Simulation summary

LiCrS2 (P-3m1) was studied in CHGNet 0.3.0 (machine-learned potential) (remark: not the ground state), where its conventional cell volume equals 64.18 Å³, its number of formula units Z equals 1 and its volume per atom equals 16.04 Å³. AlBN2 (P-4m2) was studied in HSE06 hybrid DFT, where its cell volume equals 31.96 Å³ and its number of atoms in the cell equals 4.